Calculated properties

Crystal & Space group & Theory & Remark & Result \\
\hline
NaBiTiSnO6 & R3 & DFT-PBEsol & - & cell volume (hexagonal axes) 367.1 Å³; number of atoms in the cell 30 \\
Ge1 N4 Si3 & Pm & DFT-PBEsol & - & cell volume (8 atoms) 104.2 Å³ \\
lithium hydroxide (LiOH) & P4mm & r2SCAN+rVV10 & - & volume of the unit cell (6 atoms) 45.06 Å³ \\
cesium hexafluoroaurate (CsAuF6) & R-3m & optPBE-vdW & - & volume of the conventional unit cell (hexagonal axes) 449.5 Å³; number of atoms in the cell 24 \\
tantalum carbide (TaC) & P6_3/mmc & DFT-PBE & - & unit-cell volume (Z = 2) 47.20 Å³ \\
B2 SiRu & - & DFT (r2SCAN) & - & unit-cell volume (Z = 1) 24.72 Å³ \\
Hf3ZrSn2C2 & P3m1 & DFT-PBEsol & - & volume of the unit cell (8 atoms) 136.9 Å³ \\
Mo1 Nb4 & P-1 & DFT (r2SCAN) & - & volume of the unit cell (5 atoms) 87.37 Å³; volume per atom 17.47 Å³ \\
Ge3 Si4 Sn1 & P2_1/m & GFN1-xTB (tight binding) & - & unit cell volume 385.1 Å³; number of atoms in the cell 16; volume per atom 24.07 Å³ \\
Mg2Sc6FeCo3 & I4mm & DFT (r2SCAN) & - & conventional cell volume (24 atoms) 439.5 Å³ \\
Bi1 Ir1 Ni1 O6 & P4_2nm & r2SCAN+U & - & volume of the unit cell 209.7 Å³; number of atoms in the cell 18 \\
delta-tungsten mononitride & P-6m2 & DFT (LDA) & - & volume of the conventional unit cell (Z = 1) 19.90 Å³; volume per atom 9.948 Å³ \\
Ge1 Hf1 Ni1 Si1 & Pmn2_1 & DFT-PBEsol & - & unit cell volume (Z = 2) 118.0 Å³ \\
Cs1 S2 Sb1 & Pbcn & r2SCAN+rVV10 & - & unit cell volume 563.0 Å³; number of atoms in the cell 16; volume per atom 35.19 Å³ \\
Ag3 Ir2 Sc3 & P-62m & MS-PBEl & - & unit-cell volume (8 atoms) 147.9 Å³ \\
Sn3Si3Ge8 & Cm & MACE-MPA-0 (machine-learned potential) & - & cell volume V 693.7 Å³; number of formula units Z 2 \\
monoclinic NaOH & P21/m & DFT-PBEsol & - & unit-cell volume (6 atoms) 62.11 Å³; volume per atom 10.35 Å³ \\
In1 Sn3 & Fm-3m & DFT-PBE & doubtful: the k-mesh, or the interpolation on it, may be too coarse & cell volume V (16 atoms) 444.7 Å³ \\
C4O6 & P21/c & rVV10 & - & unit cell volume 219.6 Å³; number of atoms in the cell 20; volume per atom 10.98 Å³ \\
Co1 Fe4 Ni1 Pd2 & R3m & DFT (LDA) & - & volume of the conventional unit cell (hexagonal axes) 283.9 Å³; number of atoms in the cell 24 \\
SnTi3O8 & P3m1 & DFT-PBE & - & unit cell volume (12 atoms) 311.5 Å³ \\
Ag6 Rb1 Sb3 & Cm & DFT-PBEsol & - & volume of the conventional unit cell (40 atoms) 1056 Å³ \\
Ag3 Bi2 K3 & R-3m & DFT-PBEsol & - & unit cell volume (hexagonal axes) 740.2 Å³; number of atoms in the cell 24 \\
S3 Te2 Zn5 & C2 & SOGGA11 & - & conventional cell volume 468.9 Å³; number of atoms in the cell 20; volume per atom 23.44 Å³ \\